Simulation summary

ScInSe2 (space group R3m, No. 160) was studied in HSE06+SOC, where its m_h* in the heaviest direction equals 0.44 m₀, its hole DOS effective mass equals 0.27 m₀ and its N_v at room temperature equals 3.5e+18 cm⁻³.